Calculated properties

PBEsol predicts that a (001) slab of dimagnesium tricarbide (Pnnm) (t_film = 9.3 Å) has a surface energy per unit area of 1.1 J m⁻².
r2SCAN+rVV10 gives the (10-11) surface of In2Bi (P63/mmc) (remark: perhaps lowered by a distortion) a surface energy per unit area of 0.5 J m⁻².
r2SCAN predicts that a (100) slab of MgAl5O8 (F-43m) (remark: perhaps lowered by a distortion) has a surface energy per unit area of 0.3 J m⁻².
r2SCAN predicts that a (116) slab of Fe2Co (I4/mmm) has a surface energy per unit area of 2.9 J m⁻².
AM05 predicts that a (11-20) slab of lanthanum lutetium oxide (P3m1) (t_film = 7.5 Å) has a surface energy per unit area of 1.1 J m⁻².
r2SCAN gives the (101) surface of MnCoGe (Pnma) (ending in Ge over Mn) a surface energy per unit area of 1.4 J m⁻².
r2SCAN+rVV10 gives a (103) slab of zinc silicon diarsenide (P-42c) a surface energy per unit area of 1.0 J m⁻².
r2SCAN+rVV10 predicts that a (01-15) slab of 3R-molybdenum(IV) telluride (remark: may be polar) has a surface energy per unit area of 0.8 J m⁻².
r2SCAN predicts that a (116) slab of Be2PdSe2S (P-4m2) has a surface energy per unit area of 0.6 J m⁻².
r2SCAN predicts that the (100) surface of Cd2SnGeAs4 (I-4) (6.0 Å film) has a surface energy per unit area of 0.6 J m⁻².
r2SCAN+U predicts that the (11-20) surface of WMoO6 (R3) has a surface energy per unit area of 0.8 J m⁻².
r2SCAN gives the (101) surface of La3CuO2S3 (Pnma) (ending in S over La and S) a surface energy per unit area of 0.8 J m⁻².
r2SCAN+rVV10 gives a (10-11) slab of Ag2Mg5Cd3I18 (P321) (remark: perhaps lowered by a distortion) a surface energy per unit area of 0.2 J m⁻².
r2SCAN gives the (10-10) surface of DyCuGe (P63mc) (ending in half a plane of Dy over CuGe) a surface energy per unit area of 1.8 J m⁻².
r2SCAN gives a (210) slab of ScCo2Si (Fm-3m) a surface energy per unit area of 2.2 J m⁻².
r2SCAN predicts that a (010) slab of ScAgTe2O8 (Cmmm) (t_film = 7.1 Å) has a surface energy per unit area of 0.3 J m⁻².